Crystal & Symmetry & Method & Result \\
\hline
vacancy-ordered double perovskite Rb$_{2}$SeBr$_{6}$ & - & r2SCAN & volume of the conventional unit cell (36 atoms) 1199 Å³ \\
monoclinic AuRb$_{2}$CsC$_{4}$N$_{4}$ & No. 9 & HSE06 & volume of the conventional unit cell (Z = 4) 1167 Å³ \\
CsSbF6 & R-3 & PBEsol & volume of the conventional unit cell (hexagonal axes) 438.7 Å³; number of atoms in the cell 24 \\
Ba3Zr2TiO9 & P-3m1 & HSE06 & volume of the conventional unit cell 209.4 Å³; number of atoms in the cell 15 \\
hexagonal AuCaSb & No. 186 & PBEsol & volume of the conventional unit cell (Z = 2) 142.2 Å³; volume per atom 23.69 Å³ \\
monoclinic GaIn$_{5}$Se$_{3}$S$_{3}$ & No. 8 & rVV10 & volume of the conventional unit cell (24 atoms) 676.0 Å³; volume per atom 28.17 Å³ \\
simple cubic tin & - & SevenNet-0 (machine-learned potential) & volume of the conventional unit cell 29.52 Å³; number of atoms in the cell 1 \\
Y4AlSiO8N & P21/c & r2SCAN & volume of the conventional unit cell (60 atoms) 808.8 Å³ \\